Calculated properties

r²SCAN run on LiNbO3-type ZnGeO3 in R3c finished: unit cell volume (hexagonal axes) = 284.4 Å³, number of formula units Z = 6
rigid-ion Morse (force field) run on ZnTiO3 in Cmc21 (remark: doubtful: it relaxed to a cell whose proportions differ from the given one's by over 8%) finished: cell volume V (20 atoms) = 205.9 Å³, volume per atom = 10.30 Å³
PET-OMAD-S (machine-learned potential) run on SnGe in P63mc finished: unit cell volume = 114.0 Å³, number of atoms in the cell = 4
r²SCAN run on CaTa2O6 in Pbcn finished: cell volume V = 454.3 Å³, number of atoms in the cell = 36, volume per atom = 12.62 Å³